Crystal & Space group & Functional & Result \\
\hline
LiTiWO$_{4}$ & P4$_{1}$22, no. 91 & r²SCANh & unit-cell volume (Z = 4) 287.0 Å³ \\
Li$_{3}$PSe$_{4}$ & P$\bar{4}$3m, no. 215 & DFT-PBEsol & unit cell volume (Z = 1) 241.6 Å³ \\